First-principles data

WV₃N₄ (space group Pmm2, No. 25)
functional: MACE-MPA-0 (machine-learned potential)
cell volume V (8 atoms): 72.71 Å³

Pd5Ru (space group Cmmm)
functional: r2SCAN meta-GGA
cell volume V: 176.5 Å³
number of atoms in the cell: 12

Ca₇MgC₁₆ (space group Fmmm, No. 69)
functional: DFT (PBEsol)
cell volume V: 1564 Å³
number of atoms in the cell: 96

GeSnO₂I₂ (space group P4mm, No. 99)
functional: DFT-LDA
remark: doubtful: it relaxed to a cell whose proportions differ from the given one's by over 8%
cell volume V (6 atoms): 123.0 Å³

Au₂CuSn (space group P4/mmm, No. 123)
functional: HSE06 hybrid DFT
cell volume V: 70.64 Å³
number of atoms in the cell: 4

CuSi₂P₃ (space group P3₁, No. 144)
functional: r2SCAN meta-GGA
cell volume V (18 atoms): 320.8 Å³
volume per atom: 17.82 Å³

HgNbVO₆ (space group Cm, No. 8)
functional: r²SCAN+D4
cell volume V: 230.8 Å³
number of atoms in the cell: 18
volume per atom: 12.82 Å³

Mg3SeTe2 (space group I-4m2)
functional: DFT (PBEsol)
cell volume V (12 atoms): 369.7 Å³

C₁₀H₇Br₃N₂O (space group P-1, No. 2)
functional: r²SCAN+rVV10
cell volume V (46 atoms): 567.6 Å³

Ho₂Fe₂Ge₂C (space group C2/m, No. 12)
functional: r2SCAN meta-GGA
cell volume V (Z = 2): 228.2 Å³
volume per atom: 16.30 Å³

Hf₂RhIr (space group Cmcm, No. 63)
functional: r2SCAN meta-GGA
cell volume V (Z = 4): 282.4 Å³

In5GaAs3P3 (space group P3m1)
functional: r2SCAN meta-GGA
cell volume V (Z = 1): 313.8 Å³
volume per atom: 26.15 Å³

CsYCdN₂ (space group P222, No. 16)
functional: optB88-vdW
cell volume V (10 atoms): 256.6 Å³

Fe₂Co₃Pd₃ (space group R-3m, No. 166)
functional: DFT (PBEsol)
cell volume V (hexagonal axes): 299.7 Å³
number of formula units Z: 3

RuOsAs4 (space group P2/m)
functional: r2SCAN meta-GGA
cell volume V: 101.8 Å³
number of formula units Z: 1

YAuP (space group P-6m2, No. 187)
functional: SevenNet-0 (machine-learned potential)
cell volume V (3 atoms): 61.55 Å³

In₄AuCu (space group I422, No. 97)
functional: r2SCAN meta-GGA
cell volume V: 250.8 Å³
number of formula units Z: 2
volume per atom: 20.90 Å³

Zr3Te4 (space group P2/m)
functional: r²SCAN+D4
cell volume V: 193.7 Å³
number of formula units Z: 1

AlW4 (space group I4/m)
functional: SG4
cell volume V: 155.2 Å³
number of formula units Z: 2
volume per atom: 15.52 Å³

YZr₃Al₈ (space group P3m1, No. 156)
functional: r2SCAN meta-GGA
cell volume V: 218.4 Å³
number of formula units Z: 1

Mg₆Fe₂₃ (space group Fm-3m, No. 225)
functional: r2SCAN meta-GGA
cell volume V: 1590 Å³
number of formula units Z: 4

GeSn3S6Te2 (space group P3m1)
functional: rev-vdW-DF2
cell volume V: 291.2 Å³
number of formula units Z: 1

sulvanite Cu3NbS4 (space group P-43m)
functional: r2SCAN meta-GGA
cell volume V: 164.6 Å³
number of formula units Z: 1
volume per atom: 20.58 Å³

zinc-blende SiGe (space group F-43m)
functional: DFT (PBEsol)
cell volume V: 171.6 Å³
number of atoms in the cell: 8

CrMoAs₂₂Te₁₂Se₂₄ (space group P1, No. 1)
functional: r²SCAN+rVV10
cell volume V: 1550 Å³
number of atoms in the cell: 60
volume per atom: 25.83 Å³

YCd₄O(BO₃)₃ (space group Cm, No. 8)
functional: optB86b-vdW
cell volume V: 430.9 Å³
number of formula units Z: 2

MgPtGa₃ (space group I4mm, No. 107)
functional: r2SCAN meta-GGA
cell volume V (Z = 2): 176.5 Å³

Ba2NiAlN3 (space group Pmc21)
functional: r2SCAN meta-GGA
cell volume V: 1250 Å³
number of atoms in the cell: 70
volume per atom: 17.85 Å³

Ge₆S₃SeTe₂ (space group C2/m, No. 12)
functional: r2SCAN meta-GGA
cell volume V (Z = 2): 549.2 Å³

Hf₂Ir₂Sn (space group P3m1, No. 156)
functional: DFT (PBE)
cell volume V: 200.0 Å³
number of atoms in the cell: 10
volume per atom: 20.00 Å³

C₁₃H₁₆Ru (space group P-1, No. 2)
functional: r²SCAN+D3(BJ)
cell volume V: 497.6 Å³
number of formula units Z: 2
volume per atom: 8.294 Å³

MgZn₅Ge₃O₁₂ (space group P1, No. 1)
functional: r2SCAN meta-GGA
cell volume V (42 atoms): 558.0 Å³